Simulation summary

Ru$_{3}$Sn$_{7}$ (No. 229), Fe substitutional on Sn (7-fold site), 1 in 28 by optB88-vdW (remark: doubtful: it includes the strain energy of another functional's geometry) → substitution energy 1.69 eV
orthorhombic ruthenium diboride, Cu substitutional on Ru, 1 in 8 by r2SCAN → substitution energy 2.94 eV
Ag$_{6}$GeSO$_{8}$ (No. 141), Mo substitutional on Ag (5-fold site), 1 in 12 by PBEsol (remark: doubtful) → substitution energy 0.25 eV
ordered inverse spinel zinc orthotitanate, Hf substitutional on Ti, 1 in 4 by r2SCAN → substitution energy -0.78 eV
Ru2Ni5Ge2Si2 (P3m1), Mn substituting for Ni (next to 1 Ge, 3 Ni, 6 Ru and 4 Si), 1 in 15 by r2SCAN (remark: doubtful) → substitution energy 0.25 eV
Nb$_{3}$B$_{4}$ (No. 12), F substitutional on B (9-fold site), 1 in 20 by HSE06 → substitution energy 1.26 eV
ordered In$_{0.5}$Al$_{0.5}$S (No. 12), I substitutional on S (2-fold site), 1 in 16 by LDA (remark: doubtful: it includes the strain energy of another functional's geometry) → substitution energy 0.71 eV
ordered Sr$_{0.5}$Ca$_{2.5}$Mg$_{2}$ (No. 123), Na substitutional on Ca (site 2 of 3), 1 in 20 by r2SCAN → substitution energy 0.45 eV
Zr$_{5}$Sn$_{3}$P (No. 193), Cd substitutional on Sn, 1 in 12 by HSE06 → substitution energy 1.70 eV
CdGa$_{4}$O$_{7}$ (No. 15), Ni substitutional on Ga (site 2 of 2), 1 in 8 by LDA (remark: doubtful: it includes the strain energy of another functional's geometry) → substitution energy 4.40 eV
SrInB$_{2}$O$_{6}$ (No. 148), Pb substitutional on In, 1 in 4 by PBEsol → substitution energy 0.45 eV
La$_{3}$NiIn$_{5}$ (No. 157), Sn substitutional on In (9-fold site), 1 in 15 by PBEsol → substitution energy -0.54 eV
4H-silicon carbide, Au substitutional on Si (site 2 of 2), 1 in 16 by MACE-MPA-0 (machine-learned potential) → substitution energy 4.32 eV
ZrSn3Se8 (P2/m), In substituting for Sn (site 1 of 2), 1 in 9 by optPBE-vdW (remark: doubtful: it includes the strain energy of another functional's geometry) → substitution energy 0.29 eV
2H-tungsten disulfide (No. 194), Te substitutional on W, 1 in 8 by r2SCAN+rVV10 → substitution energy 6.46 eV
Zr$_{6}$PtSb$_{2}$ (No. 157), As substitutional on Sb, 1 in 12 by r2SCAN → substitution energy -0.54 eV